DFT results

formula	space group	case	functional	result
InP<sub>4</sub>N<sub>7</sub>	#31	hole transport	HSE06 + SOC	Seebeck coefficient at 300 K (doping 1e+18 per cm³) 656 μV/K; Seebeck coefficient at 300 K (doping 1e+19 per cm³) 458 μV/K; Seebeck coefficient at 300 K (doping 1e+20 per cm³) 262 μV/K; Seebeck coefficient at 300 K (doping 1e+21 per cm³) 93 μV/K
Sr-åkermanite (Sr<sub>2</sub>MgSi<sub>2</sub>O<sub>7</sub>)	#113	negative charge carriers (e⁻)	HSE06 + SOC	Seebeck coefficient at 300 K (doping 1e+18 per cm³) -391 μV/K; Seebeck coefficient at 300 K (doping 1e+19 per cm³) -201 μV/K; Seebeck coefficient at 300 K (doping 1e+20 per cm³) -62 μV/K